[r²SCAN] tetragonal AgPd5 (P4/mmm, tetragonal): cell volume (Z = 1) = 92.03 Å³
[DFT-LDA] trigonal InY2N3 (P-3m1, trigonal): cell volume (Z = 2) = 161.0 Å³
[r²SCAN] tetragonal SnMgY2C (P4/mmm, tetragonal): cell volume = 107.2 Å³, number of formula units Z = 1
[r²SCAN] trigonal InCo8Sc3 (P3m1, trigonal): cell volume (12 atoms) = 165.4 Å³
[r²SCAN] orthorhombic Co2VTaSi2 (Pmn21, orthorhombic): cell volume = 149.2 Å³, number of atoms in the cell = 12
[HSE] trigonal SnGe (P3m1, trigonal): cell volume = 230.0 Å³, number of formula units Z = 4, volume per atom = 28.76 Å³
[GGA-PBEsol] Pd8AgGa2 (C2/m): cell volume (22 atoms) = 321.7 Å³
[r²SCAN] HgSb2 (I4122): cell volume = 391.2 Å³, number of formula units Z = 4
[r²SCAN+rVV10] orthorhombic NbScO3 (Pca21, orthorhombic): cell volume (Z = 4) = 227.2 Å³, volume per atom = 11.36 Å³
[PBE+D3(BJ)] KAgBrI (R3m): cell volume (hexagonal axes) = 381.1 Å³, number of atoms in the cell = 12, volume per atom = 31.76 Å³
[rVV10] CsNO3-II: cell volume = 772.2 Å³, number of atoms in the cell = 45, volume per atom = 17.16 Å³
[r²SCAN] tetragonal AlLiS2 (I-42d, tetragonal): cell volume = 316.8 Å³, number of formula units Z = 4, volume per atom = 19.80 Å³